- Zn2SiO4 in I-42d, (110) surface, atoms: as cut: G₀W₀@r²SCAN, with the vacuum from r²SCAN surface G₀W₀ ionisation potential (IP) 10.22 eV, surface EA (G0W0) 4.54 eV